formula  symmetry  functional  EPC constant λ at a p-type doping level of 0.1 holes/atom (r2SCAN)  r2SCAN logarithmically averaged phonon energy ħω_log at a doping of 0.1 holes per atom [meV]  superconducting critical temperature T$_{c}$ at a hole doping of 0.1 per atom (anisotropic theory, r2SCAN) [K]  superconducting critical temperature T$_{c}$ at a hole concentration of 0.1 per atom in r2SCAN [K]
orthorhombic CdLaRbTe$_{3}$  Cmcm, no. 63  DFT-r2SCAN  0.33  5.3  0.0  0.0